Task: estimate the DFT-r2SCAN result for VCrMnRu in F-43m.
Answer: small-sphere absorption in water over the 400–700 nm range 7.8 μm²/μm³ and small-sphere absorption in water over the 700–1350 nm range 3.3 μm²/μm³

Task: estimate the DFT-r2SCAN result for Y5GeSe4 in Immm.
Answer: small-sphere absorption in water over the 400–700 nm range 20 μm²/μm³ and small-sphere absorption in water over the 700–1350 nm range 21 μm²/μm³